Calculated properties

Calculations on zincblende SiGe with PET-OMat-S (machine-learned potential) yield a conventional cell volume of 175.6 Å³, a number of formula units Z of 4 and a volume per atom of 21.95 Å³.
Calculations on TaKSe3 [C2221] with HSE yield a cell volume of 574.4 Å³ and a number of formula units Z of 4.
Calculations on C49 TiSi2 with MACE-MPA-0 (machine-learned potential) yield a unit cell volume of 171.7 Å³, a number of atoms in the cell of 12 and a volume per atom of 14.31 Å³.
With PBE+D3(BJ), we obtain for ReSSe [P-6m2] a volume of the unit cell (6 atoms) of 107.7 Å³.
Calculations on GaCo3N [Pm-3m] with GGA-PBEsol yield a volume of the unit cell (5 atoms) of 50.48 Å³.
With r²SCAN+rVV10, we obtain for Yb2Cs2SbP [P4mm] a cell volume V of 223.8 Å³, a number of atoms in the cell of 6 and a volume per atom of 37.30 Å³.
With r²SCAN, we obtain for GaFeB [Cmmm] a unit cell volume (Z = 4) of 131.9 Å³.
Calculations on CsAu2Sn2 [P-3m1] with r²SCAN yield a conventional cell volume of 166.9 Å³ and a number of atoms in the cell of 5.
Calculations on Zn4PbTe5 [R-3m] with PET-OMAD-S (machine-learned potential) yield a unit-cell volume (hexagonal axes, 30 atoms) of 736.2 Å³.
Calculations on MnPS3 [C2/m] with r²SCAN+rVV10 yield a unit cell volume of 408.6 Å³ and a number of formula units Z of 4.
With r²SCAN, we obtain for W2AlLiSi3N8 [Pm] a cell volume V (Z = 1) of 156.9 Å³.
With r²SCAN, we obtain for Zn3Fe [Pm-3m] a unit cell volume (Z = 1) of 52.04 Å³.
Calculations on Al3GaN2Sb2 [P-4m2] with PET-MAD-S 1.6 (machine-learned potential) yield a volume of the unit cell of 147.1 Å³ and a number of atoms in the cell of 8.
Calculations on CaYO4B [Pnma] with r²SCAN yield a unit cell volume (Z = 4) of 358.7 Å³ and a volume per atom of 12.81 Å³.
Calculations on ReTlNaBr6 [P-31c] with r²SCAN+rVV10 yield a cell volume V (Z = 2) of 586.4 Å³.
Calculations on Ge3Sn3N8 [Pm] with PET-OMat-S (machine-learned potential) yield a unit cell volume of 207.8 Å³, a number of formula units Z of 1 and a volume per atom of 14.84 Å³.